According to MACE-MPA-0 (machine-learned potential), orthorhombic Hf1 N1 Ti1 [Cmmm, #65] has a volume of the conventional unit cell (Z = 4) of 167.5 Å³.

At the DFT-r2SCAN level, triclinic Be8 O33 Se8 [P1, #1] shows a volume of the conventional unit cell of 632.6 Å³, a number of formula units Z of 1 and a volume per atom of 12.91 Å³.

According to DFT-r2SCAN, tetragonal Au2 O1 Rb4 [I4/mmm, #139] has a volume of the conventional unit cell (14 atoms) of 518.6 Å³.

At the DFT-r2SCAN level, tetragonal Ga1 O1 [I4/mmm, #139] shows a volume of the conventional unit cell (8 atoms) of 109.5 Å³.

According to PBE+U, rhombohedral B6 Eu5 W2 [R-3m, #166] has a volume of the conventional unit cell (hexagonal axes, Z = 3) of 762.5 Å³ and a volume per atom of 19.55 Å³.

At the DFT-r2SCAN level, rhombohedral Ir1 K4 Rh3 S8 [R-3m, #166] shows a volume of the conventional unit cell (hexagonal axes, Z = 3) of 958.1 Å³.

According to optB88-vdW, tetragonal Al1 As1 Ga2 P2 [I-4m2, #119] has a volume of the conventional unit cell (Z = 2) of 260.2 Å³.

According to EAM (force field), L11 PdAg has a volume of the conventional unit cell (hexagonal axes) of 96.30 Å³ and a number of formula units Z of 3.

At the DFT-HSE06 level, monoclinic Al1 As2 In2 N1 [Cm, #8] shows a volume of the conventional unit cell (12 atoms) of 256.7 Å³.

At the DFT (LDA) level, GaAl3As3Sb [R3m] shows a volume of the conventional unit cell (hexagonal axes, 24 atoms) of 570.1 Å³.

At the DFT-HSE06 level, orthorhombic Ba1 O3 Zn2 [Immm, #71] shows a volume of the conventional unit cell of 159.7 Å³ and a number of formula units Z of 2.

At the DFT-PBEsol level, trigonal Cr1 Pt1 Te2 [P-3m1, #164] shows a volume of the conventional unit cell of 84.42 Å³, a number of formula units Z of 1 and a volume per atom of 21.10 Å³.

According to DFT-PBE, monoclinic In1 N8 Sc4 Y3 [Pm, #6] has a volume of the conventional unit cell (16 atoms) of 207.4 Å³.

At the DFT-r2SCAN level, orthorhombic Cu1 O3 Si1 [Pmma, #51] shows a volume of the conventional unit cell (10 atoms) of 116.6 Å³.

According to PBE+D3(BJ), In2Te3 [I41/amd] has a volume of the conventional unit cell of 587.4 Å³ and a number of atoms in the cell of 20.

According to DFT-r2SCAN, rhombohedral Ba1 O11 P2 Ta2 [R-3m, #166] has a volume of the conventional unit cell (hexagonal axes, Z = 3) of 706.6 Å³ and a volume per atom of 14.72 Å³.